Computed values

When ordered Ta0.5Nb0.5As0.5P0.5 in Imm2, No. 44 is calculated with GGA-PBEsol, the cell volume (8 atoms) is 130.2 Å³.

We ran AM05 on zinc-blende BeSe in F-43m and found that its volume of the unit cell is 136.2 Å³ and its number of atoms in the cell is 8.